First-principles data

Q: What does CHGNet 0.3.0+D3(BJ) (machine-learned potential) give for C5H16N2O10P2 (P-1, No. 2)?
A: The conventional cell volume (70 atoms) is 599.5 Å³ and the volume per atom is 8.564 Å³.

Task: estimate the HSE06 result for AuPd (I41/amd).
Answer: conventional cell volume (Z = 4) 129.8 Å³